When Rb₂CdSiSe₄ (I4̄2m, tetragonal) is calculated with G0W0 from r²SCAN, the calculated band gap by G0W0 is 4.11 eV.
When CaPb₂O₂Br₂ (C2/m, monoclinic) is calculated with G0W0 from r²SCAN, the calculated band gap by G0W0 is 3.90 eV.